| Formula | Symmetry | Theory | Remark | Result |
|---|---|---|---|---|
| MnPdGe | P4/nmm | r2SCAN meta-GGA | - | total magnetic moment 3.50 μB per formula unit |
| Ni3Pd2Au | P-1 | r2SCAN meta-GGA | the magnetic order is undecided | net moment per formula unit 2.49 μB |
| MgCd2Te3 | Cc | HSE06 hybrid DFT | - | total spin moment per formula unit 0.00 μB |
| LaFeCo2 | C2/m | DFT (PBEsol) | doubtful: it relaxed to a cell whose proportions differ from the given one's by over 8%; another spin order may be lower | total magnetic moment 2.99 μB per formula unit |
| Mo3Fe3AlGe | Pm | DFT (PBEsol) | another spin order may be lower | total magnetic moment per formula unit 6.01 μB |
| Sr4HfTiGe2O12 | P3_221 | r2SCAN meta-GGA | - | total spin moment 0.00 μB/formula unit |
| AgSbTe | C2/m | r2SCAN meta-GGA | - | magnetic moment 0.00 μB/formula unit |
| ThSbTe2 | Amm2 | rev-vdW-DF2 | - | magnetic moment per formula unit 0.00 μB |